At the HSE level, KRbBi2S4 (C2, No. 5) shows a unit cell volume of 522.8 Å³, a number of formula units Z of 2 and a volume per atom of 32.68 Å³.
According to MACE-MPA-0 (machine-learned potential), AlB2-type HfB2 (P6/mmm) has a cell volume V (Z = 1) of 29.95 Å³.
At the AM05 level, TaAg3 (Pm-3m, No. 221) shows a unit cell volume of 68.38 Å³ and a number of atoms in the cell of 4.
According to rigid-ion Morse (force field), Ba2SrZrTi2O9 (P-3m1, No. 164) has a volume of the unit cell of 198.0 Å³ and a number of formula units Z of 1.
According to EAM (force field), NiCu3 (Pm-3m) has a cell volume V (4 atoms) of 46.44 Å³.
At the r2SCAN+SOC level, Y5Cd (P4/mmm, No. 123) shows a conventional cell volume of 186.4 Å³, a number of atoms in the cell of 6 and a volume per atom of 31.07 Å³.
According to rev-vdW-DF2, TaNbC (P3m1, No. 156) has a unit-cell volume of 41.73 Å³ and a number of atoms in the cell of 3.
According to r²SCAN, HfTe5 (Cmcm, No. 63) has a cell volume (Z = 4) of 848.4 Å³ and a volume per atom of 35.35 Å³.
At the GGA-PBEsol level, BiInCl6 (R-3, No. 148) shows a cell volume (hexagonal axes, 24 atoms) of 631.3 Å³.
According to r²SCAN, Cu2NiSn (P4/mmm) has a conventional cell volume of 53.77 Å³ and a number of formula units Z of 1.
At the r2SCAN+rVV10 level, ordered Cd0.75Zn0.25Se (P-43m, No. 215) shows a unit-cell volume of 214.2 Å³, a number of atoms in the cell of 8 and a volume per atom of 26.78 Å³.
According to r²SCAN, Zr2TiAu (Ama2, No. 40) has a unit-cell volume (16 atoms) of 312.5 Å³.
According to r²SCAN, Zr3Mn4Ge4 (Immm, No. 71) has a volume of the conventional unit cell (Z = 2) of 366.7 Å³.
At the r²SCAN level, CsK2Ag3C6 (C2/m, No. 12) shows a unit-cell volume (Z = 2) of 633.6 Å³.
At the GGA-PBEsol level, La2BiFeO6 (R-3) shows a unit cell volume (hexagonal axes, Z = 3) of 428.0 Å³.
According to GGA-PBEsol, Cs2CuAsBr6 (P4/mmm) has a volume of the conventional unit cell of 296.7 Å³ and a number of atoms in the cell of 10.
According to GGA-PBEsol, Y2C (R-3m, No. 166) has a unit cell volume (hexagonal axes) of 200.8 Å³ and a number of formula units Z of 3.
According to PBE+U, K4CuNiF8 (P4/mmm, No. 123) has a unit cell volume of 221.6 Å³ and a number of atoms in the cell of 14.
According to r²SCAN, Ti5NbC3 (P31m, No. 157) has a volume of the unit cell of 120.1 Å³, a number of formula units Z of 1 and a volume per atom of 13.34 Å³.
At the r²SCAN level, Pd4CuGa (Cmmm, No. 65) shows a cell volume of 169.2 Å³ and a number of atoms in the cell of 12.
According to HSE, La3Cu2Cd4 (C2/m, No. 12) has a unit-cell volume of 455.6 Å³, a number of formula units Z of 2 and a volume per atom of 25.31 Å³.
According to BEEF-vdW, SrAgZnGa (R3m) has a unit cell volume (hexagonal axes) of 300.3 Å³ and a number of atoms in the cell of 12.
At the r²SCAN level, Sr2Pd3ZnGe4 (P-4m2, No. 115) shows a unit cell volume (10 atoms) of 198.5 Å³ and a volume per atom of 19.85 Å³.
At the PET-OMat-S (machine-learned potential) level, Sc2Zn2SiGe (P-6m2, No. 187) shows a unit cell volume of 102.7 Å³ and a number of formula units Z of 1.
At the MACE-MPA-0 (machine-learned potential) level, Pd2Pt2SiGe (Imma, No. 74) shows a cell volume of 378.1 Å³, a number of formula units Z of 4 and a volume per atom of 15.75 Å³.
At the GGA-PBEsol level, SnSi2CGe2 (Imm2) shows a unit cell volume (Z = 2) of 228.2 Å³ and a volume per atom of 19.01 Å³.
According to optB88-vdW, MoW3 (P2/m) has a unit cell volume (4 atoms) of 64.30 Å³ and a volume per atom of 16.08 Å³.
At the PBEsol+D3 level, BaAlGaO4 (Cc) shows a conventional cell volume of 421.4 Å³, a number of formula units Z of 4 and a volume per atom of 15.05 Å³.
At the HSEsol level, Ba4BiTe2Br (I4/mmm, No. 139) shows a cell volume V (16 atoms) of 670.5 Å³ and a volume per atom of 41.90 Å³.
At the r²SCAN level, HgAl2O4 (Fd-3m, No. 227) shows a unit cell volume (56 atoms) of 604.2 Å³.
According to MACE-MPA-0 (machine-learned potential), TiTaC2 (P4/mmm, No. 123) has a conventional cell volume (Z = 1) of 42.69 Å³ and a volume per atom of 10.67 Å³.
According to r2SCAN+D4, Au4Br3Cl (Imm2) has a volume of the conventional unit cell of 439.2 Å³, a number of atoms in the cell of 16 and a volume per atom of 27.45 Å³.